Calculated properties

Calculations on electrons in the conduction band of HgO4Zn3 (No. 31) with HSE06+SOC yield a Seebeck coefficient S at T = 600 K and doping concentration 1e+18 cm⁻³ of -373 μV/K, a Seebeck coefficient S at T = 600 K and doping concentration 1e+19 cm⁻³ of -187 μV/K and a Seebeck coefficient S at T = 600 K and doping concentration 1e+20 cm⁻³ of -62 μV/K.

Calculations on Pd4Pt3Ga (C2/m) with r²SCAN yield a stiffness matrix element C46 of 2.9 GPa.

With r2SCAN+SOC, we obtain for Ba2FeRuO6 (Fm-3m) an O orbital moment for magnetization along [1 1 −1] of 0.003 μB and an O orbital moment for magnetization along [1 −1 0] of 0.003 μB.

Calculations on As3PSc4 (No. 221) with r²SCAN yield an atomic volume of 20.2 Å³ per atom.

With PBEsol, we obtain for Y3PSb2 (P-3m1) (+0.75% biaxial strain in the (0001) plane) an atomic volume of 26.4 Å³ per atom.

Calculations on HgMgSe2 (No. 115) with r²SCAN yield a formation energy of -0.85 eV/atom.

With r2SCAN+rVV10, we obtain for KTbS2 (0001) with a Nb3Si2 (100) overlayer a minimum atom–atom distance between film and substrate of 2.77 angstrom and an interface dipole of 3.65 eV.

Calculations on MnRbSe2 (No. 119) with r2SCAN+rVV10 yield an average QTAIM atomic volume of Rb of 26.1 Å³, an average QTAIM atomic volume of Mn of 14.1 Å³ and an average QTAIM atomic volume of Se of 35.3 Å³.

Calculations on HfZrMo4O16 (Pm) with CAM-B3LYP yield a theoretical energy gap of 7.97 eV.

Calculations on Ca2GaPd2 (No. 43) with PBEsol yield an atomic volume of 21.1 Å³ per atom.

With GAM, we obtain for ZnSnSb2 (I-42d) (+1.5% biaxial strain in the (110) plane) a frequency of the lowest Γ-point optical mode (negative values denote imaginary frequencies) of 49.65 1/cm.

With optB88-vdW, we obtain for the O(F) defect (site 1 of 4) in Au3F8 (No. 14) (3.12% O-doped) a DOS within ~0.4 eV of EF of 0.274 states/eV per atom.

Calculations on electrons in (NH4)2SrFe(CN)6·2H2O (C2/c) with r2SCAN+SOC (remark: The electrons are so heavy that they may hop rather than move in bands, which the calculation assumes) yield a Seebeck coefficient S at T = 300 K and doping concentration 1e+18 cm⁻³ of -692 μV/K, a Seebeck coefficient S at T = 300 K and doping concentration 1e+19 cm⁻³ of -494 μV/K, a Seebeck coefficient S at T = 300 K and doping concentration 1e+20 cm⁻³ of -296 μV/K and a Seebeck coefficient S at T = 300 K and doping concentration 1e+21 cm⁻³ of -102 μV/K.

Calculations on an In0.0625Al0.8125Ga0.125N/AlN heterostructure, pseudomorphic on AlN(0001) with HSE06+SOC (remark: this method failed a lab check: barrier for holes) yield a valence band discontinuity ΔEv (positive if higher in In0.0625Al0.8125Ga0.125N) of 0.238 eV.

With r²SCAN, we obtain for In2S3 (No. 12) (remark: has imaginary modes) a frequency of the most unstable phonon mode of -62 1/cm, an upper limit of the phonon spectrum of 373 1/cm and a highest longitudinal-optic mode frequency at the Brillouin zone centre of 373 1/cm.

Calculations on the Y(Cd) defect in BeCd2O3 (No. 36) with r2SCAN with HSE06 band edges (remark: further charges may be stable) yield a (+/0) CTL above the VBM of 2.12 eV and a (+/0) CTL below the CBM of 0.03 eV.

Calculations on MgMn5Se6 (No. 189) with HSE06 yield a theoretical energy gap of 1.64 eV.

Calculations on half-Heusler PtSnTi with M11 yield a theoretical energy gap of 5.63 eV.

With r²SCAN, we obtain for As2FeTi3 (No. 115) a highest spin moment in any atom-centred sphere of 2.35 μB.

With r2SCAN with HSE06 band edges, we obtain for the Ba(Sc) defect in BaO10Sc2Si3 (No. 11) (remark: further charges may be stable) a (0/−) CTL above the VBM of 1.62 eV and a (0/−) CTL below the CBM of 5.22 eV.

Calculations on monoclinic Ag2Mo2O7 (No. 14) with r²SCAN yield a VB1–VB2 splitting of 0.00 eV.

With r²SCAN, we obtain for Ag2MgS4Si (No. 111) a hole effective mass mh* harmonically averaged over directions of 1.130 mₑ.

With r²SCAN, we obtain for Ba3CaTi4O10 (I4/mmm) a transverse acoustic velocity vT in polycrystalline form of 3.782 km/s and a θD from the mean sound velocity of 519.2 K.

Calculations on BaBi2CaMg (No. 36) (temperature: 300, mass of: Bi, mass: 74.9) with Boltzmann equation in r2SCAN+rVV10, with Bi's mass set to 74.9 yield a coherence fraction κC/(κP + κC) at 300 K from r2SCAN BTE calculations with one element's mass modified of 4.36 %, a four-phonon scattering fraction for heat-carrying modes at 300 K from the Boltzmann transport equation with r2SCAN and an altered atomic mass for one element of 7.8 %, a mean free path Λ50 at which the normalized cumulative κ_lat reaches 0.5 (r²SCAN BTE, one element's mass modified, T = 300 K) of 26.2 nm, a lattice thermal conductivity along the a axis at 300 K from the Boltzmann transport equation in r2SCAN with the atomic mass of one element changed of 2.31 W/m·K, a b-axis lattice thermal conductivity at 300 K (BTE, r2SCAN) with the atomic mass of one element changed of 1.70 W/m·K and a lattice thermal conductivity along the c axis at 300 K (BTE, r2SCAN, one element's mass modified) of 1.53 W/m·K.